Simulation summary

weberite-type TaLa<sub>3</sub>O<sub>7</sub> in Cmcm, (101) facet, terminated by half a plane of O over O and O by DFT-r2SCAN => occupied surface-state energy referenced to the valence band top 0.14 eV, mean in-plane tensile surface stress 1.2 N/m
trigonal Ca<sub>10</sub>P<sub>6</sub>O<sub>24</sub>Se in P-3, (01-11) facet, terminated by half a plane of O over half a plane of Ca, half a plane of O and O by DFT-r2SCAN => occupied surface-state energy referenced to the valence band top 0.28 eV, E<sub>CBM</sub> − E<sub>SS</sub> (lowest unoccupied surface state) 0.74 eV, mean in-plane tensile surface stress -0.3 N/m
alpha-Cu<sub>2</sub>P<sub>2</sub>O<sub>7</sub>, (10-1) facet, terminated by O over O (out of CuO), O (out of PO), P (out of PO), Cu (out of CuO) and O by DFT-r2SCAN => occupied surface-state energy referenced to the valence band top 0.27 eV, E<sub>CBM</sub> − E<sub>SS</sub> (lowest unoccupied surface state) 0.15 eV, mean in-plane tensile surface stress 0.5 N/m